Calculated properties

With r²SCAN, we obtain for PdNi<sub>2</sub>Ge<sub>2</sub> (Immm, orthorhombic) an average QTAIM atomic volume of Ni of 11.3 Å^3, an average QTAIM atomic volume of Pd of 16.7 Å^3 and an average QTAIM atomic volume of Ge of 14.0 Å^3. With r²SCAN, we obtain for Ti3Cr2Si3 (P63/mcm) an average QTAIM atomic volume of Ti of 11.3 Å^3, an average QTAIM atomic volume of Cr of 11.0 Å^3 and an average QTAIM atomic volume of Si of 17.9 Å^3.